DFT results

Be4ZnCd3S2Te6 [Fmm2, no. 42] by HLE16 → electron effective mass m* 0.23 m_e
Mo(111)/MoSSe monolayer (Se side down) by r2SCAN+rVV10 → work per unit area to rigidly separate the interface 1.592 J m-2, height of the monolayer above the substrate surface 2.051 Å, WF of the contact 4.034 eV, VL shift on addition of the two-dimensional layer 1.018 eV
Hf2ZrGeO8 [I-42m, no. 121], holes by HSE06 with spin–orbit coupling → Seebeck coefficient at 900 K and a carrier concentration of 1e+18 cm⁻³ 854 μV/K, Seebeck coefficient at 900 K and a carrier concentration of 1e+19 cm⁻³ 655 μV/K, Seebeck coefficient at 900 K and a carrier concentration of 1e+20 cm⁻³ 457 μV/K, Seebeck coefficient at 900 K and a carrier concentration of 1e+21 cm⁻³ 262 μV/K
Rb3CaPu2S6 [C2/m, no. 12] by r2SCAN+rVV10 → E_form -1.94 eV atom⁻¹
NbIr(101)/cubic BN(110) interface by r2SCAN+rVV10 (remark: this method failed a lab check: work of separation) → interfacial work of separation 2.22 J m-2
VB2O4 [P21], start: r²SCAN by spin-polarised G₀W₀@r2SCAN (with PBEsol+U's spin-orbit coupling added) → G0W0 quasiparticle band gap including spin-orbit coupling (r2SCAN starting point) 4.74 eV, exchange splitting of the conduction band edge from G0W0 on top of r2SCAN including spin-orbit coupling 0.00 eV, energy of the lowest unoccupied d level above the conduction band minimum (G0W0 on r2SCAN, with SOC) 0.00 eV
MgGaAsO [Pca21, no. 29] by DFT-r2SCAN → mean atomic volume 16.8 A^3/atom
V4GeSiN2 [P-6m2, no. 187] by DFT-PBEsol → lowest optical-branch frequency at the BZ center (negative for an imaginary mode) 110.0 1/cm, e-ph resistivity at 300 K (I ∥ ab) 33.51 μΩ·cm, c-axis ρ_e-ph at 300 K 55.94 μΩ·cm, electron-phonon coupling constant λ 0.876, electronic mean free path at T = 300 K 2.273 nm
C13H10Cl2O3S [P-1, no. 2] by r2SCAN+rVV10 → average atomic basin volume of carbon from Bader analysis 10.3 Å3, average atomic basin volume of hydrogen from Bader analysis 6.4 Å3, average atomic basin volume of oxygen from Bader analysis 17.1 Å3, average atomic basin volume of sulfur from Bader analysis 5.8 Å3, average atomic basin volume of chlorine from Bader analysis 29.9 Å3
SCl2 [P212121, no. 19] by r2SCAN with spin–orbit coupling → E_g (r2SCAN+SOC) 2.26 eV
LiLa2TaO6 [P21/c] by DFT-r2SCAN → electron effective mass m* 2.90 m_e
NbPd4Au [C2/m, no. 12] by DFT-r2SCAN → mean interband ε″ (800–2500 nm) 47
melt-quenched amorphous Al–Y–Hf–O (16 at.% Al, 12.6 at.% Y, 9.5 at.% Hf and 61.9 at.% O) by r2SCAN+rVV10 (remark: a learned potential made the glass) → material density 5.73 g/cm³
C8H16CdCl4N6 [P-1, no. 2] by r2SCAN+rVV10 → mean atomic volume 10.0 A^3/atom
Fr4PuO5 [I4, no. 79] by r2SCAN+rVV10 → total magnetic moment per atom 0.00 μ_B/atom
KMn3AlO8 [Cm] by r2SCAN+U → Néel point 61 K, mean-field transition temperature T_MF 111 K, energy span of the magnon dispersion 36 meV, slowest magnon speed 1.2 km/s